Computed values

Calculations on CaPdAl3 [No. 11] with r2SCAN yield an interband contribution to ε_2 at 3 eV of 11 and an interband contribution to ε_2 at 5 eV of 4.9. Calculations on V3PtC [No. 74] with r2SCAN yield an interband contribution to ε_2 at 0.5 eV of 57, an interband contribution to ε_2 at 0.75 eV of 59, an interband contribution to ε_2 at 1 eV of 49, an interband contribution to ε_2 at 1.25 eV of 36, an interband contribution to ε_2 at 1.5 eV of 33 and an interband contribution to ε_2 at 2 eV of 24. With r2SCAN, we obtain for CaY2Al9 [No. 166] an interband contribution to ε_2 at 3 eV of 19 and an interband contribution to ε_2 at 5 eV of 4.7. With r2SCAN, we obtain for LaZn2Ge2 [No. 139] an interband contribution to ε_2 at 0.5 eV of 25, an interband contribution to ε_2 at 0.75 eV of 34, an interband contribution to ε_2 at 1 eV of 23, an interband contribution to ε_2 at 1.25 eV of 18, an interband contribution to ε_2 at 1.5 eV of 22 and an interband contribution to ε_2 at 2 eV of 27. Calculations on CaInGa6 [No. 25] with r2SCAN yield an interband contribution to ε_2 at 0.5 eV of 118, an interband contribution to ε_2 at 0.75 eV of 89, an interband contribution to ε_2 at 1 eV of 89, an interband contribution to ε_2 at 1.25 eV of 61, an interband contribution to ε_2 at 1.5 eV of 49 and an interband contribution to ε_2 at 2 eV of 32. With r2SCAN, we obtain for Au2GeBi [No. 166] an interband contribution to ε_2 at 0.5 eV of 90, an interband contribution to ε_2 at 0.75 eV of 80, an interband contribution to ε_2 at 1 eV of 57, an interband contribution to ε_2 at 1.25 eV of 40, an interband contribution to ε_2 at 1.5 eV of 29 and an interband contribution to ε_2 at 2 eV of 22. Calculations on SrTiNi2 [P4/mmm] with r2SCAN yield an interband contribution to ε_2 at 0.5 eV of 52, an interband contribution to ε_2 at 0.75 eV of 54, an interband contribution to ε_2 at 1 eV of 34, an interband contribution to ε_2 at 1.25 eV of 23, an interband contribution to ε_2 at 1.5 eV of 20 and an interband contribution to ε_2 at 2 eV of 17. Calculations on Zr4SiC2 [No. 63] with r2SCAN yield an interband contribution to ε_2 at 3 eV of 15 and an interband contribution to ε_2 at 5 eV of 8.6. Calculations on Y2Ag2Zn15 [R-3m] with r2SCAN yield an interband contribution to ε_2 at 0.5 eV of 128, an interband contribution to ε_2 at 0.75 eV of 61, an interband contribution to ε_2 at 1 eV of 42, an interband contribution to ε_2 at 1.25 eV of 31, an interband contribution to ε_2 at 1.5 eV of 24 and an interband contribution to ε_2 at 2 eV of 19. Calculations on Y3InN [No. 194] with r2SCAN yield an interband contribution to ε_2 at 0.5 eV of 23, an interband contribution to ε_2 at 0.75 eV of 16, an interband contribution to ε_2 at 1 eV of 23, an interband contribution to ε_2 at 1.25 eV of 31, an interband contribution to ε_2 at 1.5 eV of 20 and an interband contribution to ε_2 at 2 eV of 15. With r2SCAN, we obtain for Cu4Au2Al [Cmmm] an interband contribution to ε_2 at 0.5 eV of 84, an interband contribution to ε_2 at 0.75 eV of 48, an interband contribution to ε_2 at 1 eV of 42, an interband contribution to ε_2 at 1.25 eV of 38, an interband contribution to ε_2 at 1.5 eV of 22 and an interband contribution to ε_2 at 2 eV of 11. With r²SCAN+rVV10, we obtain for Pt3Bi4Te2 [P31m] an interband contribution to ε_2 at 0.5 eV of 117, an interband contribution to ε_2 at 0.75 eV of 57, an interband contribution to ε_2 at 1 eV of 41, an interband contribution to ε_2 at 1.25 eV of 24, an interband contribution to ε_2 at 1.5 eV of 22 and an interband contribution to ε_2 at 2 eV of 18.